First-principles data

| Compound | Space group | Case | Theory | Result | lab value |
|---|---|---|---|---|---|
| Cs2RbBr3 | P4/mmm | - | r²SCAN+rVV10 | density 4.41 g/cm³; energy above competing phases 4 meV/atom; cohesive energy 3.17 eV/atom | - |
| Nb2CS MAX phase | P63/mmc | - | DFT-PBEsol | volume 13 Å³/atom | - |
| As2O3 | Pc | - | r²SCAN+D4 | formation energy -1.0 eV/atom | As2O3 (phase not stated): formation enthalpy -657 kJ/mol (298 K) |
| Mn3SbN | P-4m2 | - | DFT-r2SCAN | formation energy -0.4 eV/atom | - |
| Sn3SSe5 | R3 | sheet, 1 layer | PBE+D3(BJ) | cleavage energy 0.4 J/m2 | - |
| LaCuOSe | P4/nmm | - | DFT-r2SCAN | net magnetic moment 0.0 μB/atom | - |
| hcp Y | P6_3/mmc | - | WC | density of states within about 0.2 eV of the Fermi level 1.948 states/eV per atom | - |
| RbLi2Au3Bi2 | R-3m | - | DFT-r2SCAN | density 8.30 g/cm³; energy above competing phases 100 meV/atom; cohesive energy 2.69 eV/atom; states at Fermi level 0.03 per eV per atom | - |